Calculated properties

When B2 RhAl (Pm-3m, no. 221) is calculated with DFT (PBEsol), the mean linear thermal expansivity at 300 K is 8.605 10⁻⁶/K, the thermodynamic Grüneisen parameter γ_th at 300 K is 1.943, the C_p at 300 K is 45.42 J/(mol K) and the entropy at 298.15 K is 50.14 J/(mol K).
When Mg3PdAl3Sn2 (P-62m, no. 189) is calculated with DFT (r2SCAN), the energy above the ground-state hull is 65 meV atom⁻¹, the crystal binding energy relative to isolated atoms is 3.24 eV per atom, the density of states at the Fermi level is 0.18 per eV per atom, the bare electronic specific heat coefficient γ is 3.69 mJ/(mol K²), the mass per unit volume is 4.60 g/cm^3 and the E_form (SOC) is -0.290 eV per atom.
When La2YInC (P4/mmm, no. 123) is calculated with DFT (r2SCAN), the energy above the ground-state hull is 39 meV atom⁻¹, the crystal binding energy relative to isolated atoms is 4.90 eV per atom, the density of states at the Fermi level is 0.35 per eV per atom, the bare electronic specific heat coefficient γ is 4.10 mJ/(mol K²) and the mass per unit volume is 5.98 g/cm^3.
We ran DFT (r2SCAN) on Mg3ZrNi4 (P4/mmm, no. 123) and found that its energy above the ground-state hull is 130 meV atom⁻¹, its crystal binding energy relative to isolated atoms is 3.84 eV per atom, its density of states at the Fermi level is 0.44 per eV per atom, its bare electronic specific heat coefficient γ is 8.24 mJ/(mol K²) and its mass per unit volume is 5.65 g/cm^3.
We ran PET-OMat, harmonic, on a structure that the potential relaxed and DFT didn't on MnNi2Bi (P-3m1, no. 164) and found that its ω_upper/ω_lower of the lowest phonon gap (MLIP, 1 if none) is 1, its ZPE (MLIP) is 27.8 meV atom⁻¹ and its harmonic lattice entropy at 298 K from ML force field phonons is 144.0 J/(mol K).
We ran DFT (r2SCAN) on La3Pd (Cmcm, no. 63) and found that its energy above the ground-state hull is 23 meV atom⁻¹, its crystal binding energy relative to isolated atoms is 4.40 eV per atom, its density of states at the Fermi level is 1.24 per eV per atom, its bare electronic specific heat coefficient γ is 11.72 mJ/(mol K²) and its mass per unit volume is 6.79 g/cm^3.
We ran DFT (r2SCAN) on YCu2Al (P6_3/mmc, no. 194) and found that its energy above the ground-state hull is 16 meV atom⁻¹, its crystal binding energy relative to isolated atoms is 4.27 eV per atom, its density of states at the Fermi level is 0.56 per eV per atom, its bare electronic specific heat coefficient γ is 5.28 mJ/(mol K²) and its mass per unit volume is 5.83 g/cm^3.
We ran PBEsol+DMFT on V4As2CN (P-3m1, no. 164) and found that its electronic heat capacity coefficient is 19.000 mJ/(mol K²).
We ran DFT (r2SCAN) on Pd5BiSe (P4/mmm, no. 123) and found that its energy above the ground-state hull is 47 meV atom⁻¹, its crystal binding energy relative to isolated atoms is 3.83 eV per atom, its density of states at the Fermi level is 0.58 per eV per atom, its bare electronic specific heat coefficient γ is 9.59 mJ/(mol K²), its mass per unit volume is 11.14 g/cm^3 and its E_form (SOC) is -0.181 eV per atom.
When Mo12PtGe3 (Pmmm, no. 47) is calculated with DFT (r2SCAN), the energy above the ground-state hull is 4 meV atom⁻¹, the crystal binding energy relative to isolated atoms is 5.46 eV per atom, the density of states at the Fermi level is 0.45 per eV per atom, the bare electronic specific heat coefficient γ is 17.1 mJ/(mol K²), the mass per unit volume is 10.72 g/cm^3 and the E_form (SOC) is -0.155 eV per atom.
We ran PBEsol+DMFT on BaNbN2O8 (P-3m1, no. 164) and found that its electronic heat capacity coefficient is 19.74 mJ/(mol K²).
We ran DFT (r2SCAN) on Rb8Ga5H15 (Fd-3, no. 203) and found that its S_vib(50 K) is 179 J/(mol K), its S_vib(100 K) is 367 J/(mol K), its S_vib(200 K) is 610 J/(mol K), its S_vib(298 K) is 787 J/(mol K), its S_vib(600 K) is 1159 J/(mol K) and its S_vib(1000 K) is 1476 J/(mol K).
When Co4NiCu3 (R-3m, no. 166) (under biaxial strain of -0.5% in the (10-10) plane) is calculated with PBEsol+DMFT, the electronic heat capacity coefficient is 128.56 mJ/(mol K²).
When K2ZnSiSe4 (Fddd, no. 70) is calculated with r2SCAN+rVV10, the molar heat capacity at constant volume at 50 K is 86.4 J/(mol K), the molar heat capacity at constant volume at 100 K is 139.2 J/(mol K), the molar heat capacity at constant volume at 200 K is 175.2 J/(mol K), the molar heat capacity at constant volume at 298 K is 187.2 J/(mol K), the molar heat capacity at constant volume at 600 K is 196.0 J/(mol K) and the molar heat capacity at constant volume at 1000 K is 198.4 J/(mol K).
We ran DFT (r2SCAN) on Ti4NbC4 (I4/m, no. 87) and found that its S_vib(50 K) is 3.6 J/(mol K), its S_vib(100 K) is 21.6 J/(mol K), its S_vib(200 K) is 77.4 J/(mol K), its S_vib(298 K) is 133.2 J/(mol K), its S_vib(600 K) is 263.7 J/(mol K) and its S_vib(1000 K) is 371.7 J/(mol K).
We ran DFT (r2SCAN) on Sc6NiPd5 (Immm, no. 71) and found that its energy above the ground-state hull is 5 meV atom⁻¹, its crystal binding energy relative to isolated atoms is 4.94 eV per atom, its density of states at the Fermi level is 0.60 per eV per atom, its bare electronic specific heat coefficient γ is 17.0 mJ/(mol K²) and its mass per unit volume is 6.80 g/cm^3.
When Ca3Ge2N2 (P2_1/m, no. 11) is calculated with DFT (r2SCAN), the energy above the ground-state hull is 22 meV atom⁻¹, the crystal binding energy relative to isolated atoms is 4.26 eV per atom, the density of states at the Fermi level is 0.13 per eV per atom, the bare electronic specific heat coefficient γ is 2.10 mJ/(mol K²) and the mass per unit volume is 3.67 g/cm^3.
When U2OsC2 (I4/mmm, no. 139) is calculated with DFT (r2SCAN), the energy above the ground-state hull is 0.0 meV atom⁻¹, the crystal binding energy relative to isolated atoms is 7.14 eV per atom, the density of states at the Fermi level is 0.41 per eV per atom, the bare electronic specific heat coefficient γ is 4.80 mJ/(mol K²), the mass per unit volume is 15.24 g/cm^3 and the E_form (SOC) is -0.375 eV per atom.
We ran DFT (r2SCAN) on CsNa2Cl3·2H2O (C2/c, no. 15) and found that its molar heat capacity at constant volume at 50 K is 78 J/(mol K), its molar heat capacity at constant volume at 100 K is 143 J/(mol K), its molar heat capacity at constant volume at 200 K is 194 J/(mol K), its molar heat capacity at constant volume at 298 K is 217 J/(mol K), its molar heat capacity at constant volume at 600 K is 245 J/(mol K) and its molar heat capacity at constant volume at 1000 K is 262 J/(mol K).
When a (001) surface slab of PtNi2 (approximately 11 Å thick) is calculated with PBEsol+DMFT, the electronic heat capacity coefficient is 34.86 mJ/(mol K²).
We ran PBEsol+DMFT at 600 K with a fixed double counting on HfVTc (Imma, no. 74) and found that its proportion of states on the magnetic ions at the poorer edge of the DMFT band gap, defined as 0 if the gap is absent or set by a broad band is 0.00 % and its electronic heat capacity coefficient by DMFT is 4.71 mJ/(mol K²).
When Ta2Ni7 (C2/m, no. 12) is calculated with DFT (r2SCAN), the energy above the ground-state hull is 17 meV atom⁻¹, the crystal binding energy relative to isolated atoms is 5.67 eV per atom, the density of states at the Fermi level is 0.61 per eV per atom, the bare electronic specific heat coefficient γ is 12.87 mJ/(mol K²), the mass per unit volume is 12.08 g/cm^3 and the E_form (SOC) is -0.287 eV per atom.
We ran PBEsol+DMFT on Zr4VMo5Ir2 (Amm2, no. 38) (+1.2% shear, axes [100] and [001]) and found that its electronic heat capacity coefficient is 26.68 mJ/(mol K²).
We ran DFT (r2SCAN) on Pd14SnSb (P4/mmm, no. 123) and found that its energy above the ground-state hull is 22 meV atom⁻¹, its crystal binding energy relative to isolated atoms is 4.19 eV per atom, its density of states at the Fermi level is 0.77 per eV per atom, its bare electronic specific heat coefficient γ is 29.1 mJ/(mol K²), its mass per unit volume is 11.6 g/cm^3 and its E_form (SOC) is -0.232 eV per atom.
We ran r2SCAN+DMFT at 600 K with a fixed double counting on TiNbC2 (R-3m) and found that its proportion of states on the magnetic ions at the poorer edge of the DMFT band gap, defined as 0 if the gap is absent or set by a broad band is 0.00 % and its electronic heat capacity coefficient by DMFT is 3.2 mJ/(mol K²).
When La3FeAu (C2/m, no. 12) is calculated with DFT (r2SCAN), the energy above the ground-state hull is 116 meV atom⁻¹, the crystal binding energy relative to isolated atoms is 4.24 eV per atom, the density of states at the Fermi level is 0.89 per eV per atom, the bare electronic specific heat coefficient γ is 10.45 mJ/(mol K²), the mass per unit volume is 7.70 g/cm^3 and the E_form (SOC) is -0.273 eV per atom.
We ran r2SCAN+rVV10, quasi-harmonic to first order, at constant pressure, with the electrons' part, if any on GaVF6 (R-3, no. 148) and found that its heat capacity at constant pressure at 300 K (r2SCAN) is 163.2 J/(mol K).
When the Ag5Zn8-based alloy with site fractions of 2/10 Au on the Ag sublattice and 3/16 Ga on the Zn sublattice is calculated with DFT (r2SCAN), the volumetric change from elements to compound is -2.25 %, the enthalpy of formation is -0.0349 eV/atom and the reaction energy for formation from competing phases is 0.044 eV/atom.
When VPd2 (Immm, no. 71) is calculated with PBEsol+DMFT, the electronic heat capacity coefficient is 8.802 mJ/(mol K²).
We ran DFT (r2SCAN) on Nb2NiZn (P4/mmm, no. 123) and found that its energy above the ground-state hull is 102 meV atom⁻¹, its crystal binding energy relative to isolated atoms is 4.85 eV per atom, its density of states at the Fermi level is 0.90 per eV per atom, its bare electronic specific heat coefficient γ is 8.44 mJ/(mol K²) and its mass per unit volume is 8.61 g/cm^3.
We ran DFT (r2SCAN) on CrNi2Pd9 (P4/mmm, no. 123) and found that its energy above the ground-state hull is 45 meV atom⁻¹, its crystal binding energy relative to isolated atoms is 4.17 eV per atom, its density of states at the Fermi level is 1.47 per eV per atom, its bare electronic specific heat coefficient γ is 41.5 mJ/(mol K²) and its mass per unit volume is 10.94 g/cm^3.
When TiV2C2 (Immm, no. 71) is calculated with DFT (r2SCAN), the S_vib(50 K) is 1.5 J/(mol K), the S_vib(100 K) is 11.5 J/(mol K), the S_vib(200 K) is 42.5 J/(mol K), the S_vib(298 K) is 73.0 J/(mol K), the S_vib(600 K) is 144.0 J/(mol K) and the S_vib(1000 K) is 203.5 J/(mol K).